formula, space group, theory, result
rhombohedral Co₄Ge, "R3̄m, rhombohedral", r²SCAN, unit-cell volume (hexagonal axes) 339.3 Å³; number of formula units Z 6; volume per atom 11.31 Å³
rhombohedral CdZnSe₂, "R3m, rhombohedral", optB88-vdW, unit-cell volume (hexagonal axes) 321.6 Å³; number of atoms in the cell 12
monoclinic MgMn₄O₈, "Pc, monoclinic", r²SCAN+U, unit-cell volume 286.5 Å³; number of atoms in the cell 26; volume per atom 11.02 Å³
rhombohedral perovskite potassium niobate, -, PET-OMAD-S (machine-learned potential), "unit-cell volume (hexagonal axes, 15 atoms) 193.0 Å³; volume per atom 12.86 Å³"
tetragonal Rb₂NaMnCl₆, "I4/m, tetragonal", r²SCAN+U, unit-cell volume 533.2 Å³; number of atoms in the cell 20
BeMgCd2Te3Se, Cm, r²SCAN-L, unit-cell volume 473.9 Å³; number of formula units Z 2; volume per atom 29.62 Å³
trigonal In₂Au₂Sn, "P3̄m1, trigonal", r²SCAN, unit-cell volume 118.9 Å³; number of atoms in the cell 5
moissanite-6H (silicon carbide), -, MEAM (force field), unit-cell volume (12 atoms) 124.2 Å³; volume per atom 10.35 Å³
orthorhombic Ta₂Ga₅Co, "C222, orthorhombic", r²SCAN, unit-cell volume (16 atoms) 242.8 Å³; volume per atom 15.18 Å³
tetragonal LuSnO, "P4/nmm, tetragonal", SCAN+rVV10, unit-cell volume 112.5 Å³; number of atoms in the cell 6
trigonal K₂NaCl₃, "P3̄m1, trigonal", GGA-PBE, unit-cell volume (6 atoms) 172.9 Å³; volume per atom 28.81 Å³
Fe3Ga2Si4, Cmcm, r²SCAN, unit-cell volume 441.4 Å³; number of atoms in the cell 36